Calculated properties

[r2SCAN+DMFT at 600 K, paramagnetic] trigonal ZnMo₂O₆ in P321, trigonal, double counting: following, bands: r2scan, kelvin: 600: paramagnet's gap by DMFT = 0.0 eV, paramagnet's largest lasting local moment along one axis by DMFT = 0.49 μB, largest instantaneous local moment along one axis by DMFT = 1.65 μB
[r2SCAN+rVV10 with HSE06 band edges] tetragonal CuAlSnSe₄ in I4̄, tetragonal, Va_Sn, at the chemical potential limit most favorable to the defect (remark: further charges may be stable): formation energy with Fermi level at valence band top (charge +2) = 1.59 eV, formation energy with Fermi level at valence band top (charge +1) = 2.06 eV, formation energy with Fermi level at valence band top (charge 0) = 1.43 eV, formation energy with Fermi level at valence band top (charge -2) = 4.01 eV, formation energy with Fermi level at valence band top (charge -3) = 5.90 eV, formation energy with Fermi level at valence band top (charge -4) = 7.60 eV
[PET-MAD-S 1.6 (machine-learned potential)] tetragonal TiVC in I4̄2d, tetragonal: lowest optical phonon at the zone centre (negative if imaginary) = 75.15 cm⁻¹
[r²SCAN] β-Ga₂O₃ in C2/m, monoclinic, (Hᵢ–Oᵢ) defect complex (remark: the host may rearrange around H_i–O_i(0)): metastable transition level above valence band (+1/0) = 2.02 eV, metastable transition level above valence band (0/-1) = 1.25 eV
[r²SCAN] orthorhombic YPt₂Si in Cmcm, orthorhombic: colour CIELAB (L*) = 74, colour CIELAB (a*) = -2, colour CIELAB (b*) = 0.00, colour CIELAB (C*) = 2
[r²SCAN] monoclinic TaNi₄Ga in C2/m, monoclinic: field gradient Vzz (Ta) = -10.2 ×10²¹ V/m², field gradient's asymmetry (Ta) = 0.29, quadrupole coupling size (Ta) = 783 MHz, highest NQR line (Ta) = 166 MHz, field gradient Vzz (Ga) = -3.05 ×10²¹ V/m², field gradient's asymmetry (Ga) = 0.18
[HSE06] AgNbTeO6 in P-31c: electronic permittivity = 4.16, refractive index = 2.04, birefringence = 0.320, reflectance below the gap = 0.117, electronic polarisability = 15.1 Å³ per formula unit
[r2SCAN+rVV10] monoclinic C₈H₆Br₂O₄ in P2₁/c, monoclinic: nearest neighbours (C–H) = 1.09 Å, nearest neighbours (C–O) = 1.22 Å, nearest neighbours (C–C) = 1.36 Å, nearest neighbours (C–Br) = 1.88 Å
[r²SCAN] Fe0.75Co0.25Sn2 in I4/mcm, random alloy: volume = 19.0 Å³/atom
[r²SCAN] tetragonal PdAuAg in I4mm, tetragonal: volume = 16.5 Å³/atom
[PBEsol+SOC] tetragonal LaMn₂Sn₂ in I4/mmm, tetragonal: calculated band gap = 0.00 eV
[r2SCAN+rVV10] glassy Hf₀.₅₆Al₀.₃₅Si₀.₀₉O₁.₈₂ (remark: a learned potential made the glass): harmonic heat capacity (500 K) = 0.431 J/(g K), harmonic heat capacity (600 K) = 0.449 J/(g K)